[r²SCAN] IrLa4Ru (Cmmm, No. 65): iridium 5d occupation number per atom = 8.0, normalized first moment of the occupied Ir 5d projected density of states about EF = -2.93 eV
[r²SCAN+rVV10] CrSe8Sn4 (R-3m, No. 166): chromium 3d occupation number per atom = 4.8, normalized first moment of the occupied Cr 3d projected density of states about EF = -2.52 eV, tin 5s occupation number per atom = 1.5, normalized first moment of the occupied Sn 5s projected density of states about EF = -7.47 eV, tin 5p occupation number per atom = 2.0, selenium 4p occupation number per atom = 4.5
[r²SCAN] Mo6NiTe8 (P1, No. 1): nickel 3d occupation number per atom = 8.9, normalized first moment of the occupied Ni 3d projected density of states about EF = -1.71 eV, molybdenum 4d occupation number per atom = 5.3, normalized first moment of the occupied Mo 4d projected density of states about EF = -2.36 eV, tellurium 5s occupation number per atom = 1.8, normalized first moment of the occupied Te 5s projected density of states about EF = -11.48 eV
[r²SCAN] GaInRh2 (P4/mmm, No. 123): rhodium 4d occupation number per atom = 8.5, normalized first moment of the occupied Rh 4d projected density of states about EF = -2.62 eV, indium 5s occupation number per atom = 0.9, normalized first moment of the occupied In 5s projected density of states about EF = -7.09 eV, indium 5p occupation number per atom = 2.0, normalized first moment of the occupied In 5p projected density of states about EF = -4.30 eV
[r²SCAN+rVV10] PaPo4Tl3 (Cmmm, No. 65): protactinium 6d occupation number per atom = 2.8, protactinium 6d band centre (filled states only, valence band top at zero) = -3.13 eV, protactinium 5f occupation number per atom = 1.6, protactinium 5f band centre (filled states only, valence band top at zero) = -1.28 eV, thallium 6s occupation number per atom = 1.9, thallium 6s band centre (filled states only, valence band top at zero) = -5.37 eV
[r²SCAN+rVV10] sumanene (C21H12): carbon 2p occupation number per atom = 3.0, carbon 2p band centre (filled states only, valence band top at zero) = -5.53 eV, hydrogen 1s occupation number per atom = 0.7, hydrogen 1s band centre (filled states only, valence band top at zero) = -5.81 eV
[r²SCAN] SrPd2Al8 (C2/m): palladium 4d occupation number per atom = 9.3, normalized first moment of the occupied Pd 4d projected density of states about EF = -4.28 eV, aluminum 3p occupation number per atom = 2.2, normalized first moment of the occupied Al 3p projected density of states about EF = -3.41 eV
[r²SCAN] Ti2Zn2Sn (Cmmm): tin 5p occupation number per atom = 3.3, normalized first moment of the occupied Sn 5p projected density of states about EF = -3.74 eV
[r²SCAN] half-Heusler titanium nickel tin: titanium 3d occupation number per atom = 2.9, titanium 3d band centre (filled states only, valence band top at zero) = -1.56 eV, nickel 3d occupation number per atom = 8.8, nickel 3d band centre (filled states only, valence band top at zero) = -2.20 eV, tin 5s occupation number per atom = 1.4, tin 5s band centre (filled states only, valence band top at zero) = -7.73 eV
[r²SCAN+U+rVV10] KAgCoCl5 (C2/c): chlorine 3p occupation number per atom = 5.6, chlorine 3p band centre (filled states only, valence band top at zero) = -2.19 eV
[r²SCAN] Ir2LaNb2 (I4/mmm, No. 139): iridium 5d occupation number per atom = 7.8, normalized first moment of the occupied Ir 5d projected density of states about EF = -3.75 eV
[r²SCAN] Ni9PtTi2 (P4/mmm, No. 123): titanium 3d occupation number per atom = 2.9, normalized first moment of the occupied Ti 3d projected density of states about EF = -2.80 eV, nickel 3d occupation number per atom = 8.8, normalized first moment of the occupied Ni 3d projected density of states about EF = -2.05 eV, platinum 5d occupation number per atom = 9.1, normalized first moment of the occupied Pt 5d projected density of states about EF = -3.71 eV
[r²SCAN] MgZn2Ga6 (C2/c): zinc 3d occupation number per atom = 9.9, normalized first moment of the occupied Zn 3d projected density of states about EF = -7.74 eV, gallium 4s occupation number per atom = 1.2, normalized first moment of the occupied Ga 4s projected density of states about EF = -6.25 eV, gallium 4p occupation number per atom = 2.4, normalized first moment of the occupied Ga 4p projected density of states about EF = -3.71 eV
[r²SCAN+rVV10] C5H5ClN2 (P21/c): carbon 2p occupation number per atom = 2.7, carbon 2p band centre (filled states only, valence band top at zero) = -5.78 eV, hydrogen 1s occupation number per atom = 0.6, hydrogen 1s band centre (filled states only, valence band top at zero) = -7.06 eV, nitrogen 2p occupation number per atom = 3.9, nitrogen 2p band centre (filled states only, valence band top at zero) = -5.01 eV
[r²SCAN+rVV10] Cl5Cs2GeTl (Cmc21, No. 36): cesium 5p occupation number per atom = 6.0, cesium 5p band centre (filled states only, valence band top at zero) = -7.29 eV, thallium 6s occupation number per atom = 1.9, thallium 6s band centre (filled states only, valence band top at zero) = -3.85 eV, thallium 6p occupation number per atom = 0.8, germanium 4s occupation number per atom = 1.9
[r²SCAN] cubic inverse perovskite Ca3GeO: germanium 4s occupation number per atom = 1.7, germanium 4s band centre (filled states only, valence band top at zero) = -7.84 eV, germanium 4p occupation number per atom = 4.5, germanium 4p band centre (filled states only, valence band top at zero) = -1.61 eV, oxygen 2p occupation number per atom = 5.4, oxygen 2p band centre (filled states only, valence band top at zero) = -5.21 eV
[r²SCAN] Ba2MgPt2Sn3 (Cm, No. 8): tin 5p occupation number per atom = 3.2, normalized first moment of the occupied Sn 5p projected density of states about EF = -2.73 eV
[r²SCAN] Ge2IrNi9 (P4/mmm, No. 123): nickel 3d occupation number per atom = 8.8, normalized first moment of the occupied Ni 3d projected density of states about EF = -2.19 eV, iridium 5d occupation number per atom = 8.0, normalized first moment of the occupied Ir 5d projected density of states about EF = -3.59 eV, germanium 4s occupation number per atom = 1.5, normalized first moment of the occupied Ge 4s projected density of states about EF = -9.98 eV
[r²SCAN] O7SnTi3 (P21/m, No. 11): oxygen 2p occupation number per atom = 4.9, oxygen 2p band centre (filled states only, valence band top at zero) = -3.74 eV
[r²SCAN] NSc2Sn2Y2 (I4/mmm, No. 139): yttrium 4d occupation number per atom = 1.9, normalized first moment of the occupied Y 4d projected density of states about EF = -2.40 eV, scandium 3d occupation number per atom = 1.7, normalized first moment of the occupied Sc 3d projected density of states about EF = -2.63 eV, tin 5s occupation number per atom = 1.4, normalized first moment of the occupied Sn 5s projected density of states about EF = -7.83 eV
[r²SCAN+rVV10] Ga4GeSe7 (Pc, No. 7): selenium 4p occupation number per atom = 4.4, selenium 4p band centre (filled states only, valence band top at zero) = -2.39 eV
[r²SCAN] La3N2Br (P63/mmc): bromine 4p occupation number per atom = 5.3, normalized first moment of the occupied Br 4p projected density of states about EF = -6.28 eV
[r²SCAN+rVV10] Na2Sc2Te6Th (C2/m, No. 12): scandium 3d occupation number per atom = 1.6, scandium 3d band centre (filled states only, valence band top at zero) = -1.90 eV, thorium 6d occupation number per atom = 2.4, thorium 5f occupation number per atom = 0.6, thorium 5f band centre (filled states only, valence band top at zero) = -1.13 eV, tellurium 5s occupation number per atom = 1.8
[r²SCAN] AlCs3F8Rb3 (R-3m, No. 166): fluorine 2p occupation number per atom = 5.8, normalized first moment of the occupied F 2p projected density of states about EF = -6.71 eV
[r²SCAN] Fe6Ge6Tm (Immm, No. 71): thulium 5d occupation number per atom = 2.6, normalized first moment of the occupied Tm 5d projected density of states about EF = -3.61 eV, iron 3d occupation number per atom = 6.8, normalized first moment of the occupied Fe 3d projected density of states about EF = -2.95 eV, germanium 4s occupation number per atom = 1.4, normalized first moment of the occupied Ge 4s projected density of states about EF = -9.40 eV
[r²SCAN+rVV10] C18H17F3N2 (P-1, No. 2): carbon 2p occupation number per atom = 2.8, carbon 2p band centre (filled states only, valence band top at zero) = -5.17 eV, hydrogen 1s occupation number per atom = 0.7, hydrogen 1s band centre (filled states only, valence band top at zero) = -6.01 eV, nitrogen 2p occupation number per atom = 3.0, nitrogen 2p band centre (filled states only, valence band top at zero) = -4.70 eV
[r²SCAN+rVV10] EuIn2P2 (P63/mmc, No. 194): phosphorus 3p occupation number per atom = 3.8, normalized first moment of the occupied P 3p projected density of states about EF = -3.79 eV
[r²SCAN] Ca2CeN4Th (P2/m, No. 10): thorium 5f occupation number per atom = 0.7, thorium 5f band centre (filled states only, valence band top at zero) = -1.09 eV, nitrogen 2p occupation number per atom = 4.2, nitrogen 2p band centre (filled states only, valence band top at zero) = -1.28 eV
[r²SCAN+U] CuFeO6Te (P42nm, No. 102): tellurium 5p occupation number per atom = 1.2, tellurium 5p band centre (filled states only, valence band top at zero) = -5.79 eV, oxygen 2p occupation number per atom = 5.1, oxygen 2p band centre (filled states only, valence band top at zero) = -2.94 eV
[r²SCAN] BaPr2ZnO5 (I4/mcm): barium 5p occupation number per atom = 5.9, barium 5p band centre (filled states only, valence band top at zero) = -11.12 eV, praseodymium 5d occupation number per atom = 1.3, praseodymium 5d band centre (filled states only, valence band top at zero) = -2.36 eV, zinc 3d occupation number per atom = 9.9, zinc 3d band centre (filled states only, valence band top at zero) = -4.93 eV
[r²SCAN+U] Mo2O6W (P42/mnm, No. 136): tungsten 5d occupation number per atom = 3.0, tungsten 5d band centre (filled states only, valence band top at zero) = -5.85 eV, molybdenum 4d occupation number per atom = 4.0, molybdenum 4d band centre (filled states only, valence band top at zero) = -2.83 eV, oxygen 2p occupation number per atom = 4.9, oxygen 2p band centre (filled states only, valence band top at zero) = -4.31 eV
[r²SCAN] CaPdZn (Pnma): palladium 4d occupation number per atom = 9.7, normalized first moment of the occupied Pd 4d projected density of states about EF = -3.11 eV, zinc 3d occupation number per atom = 10, normalized first moment of the occupied Zn 3d projected density of states about EF = -7.36 eV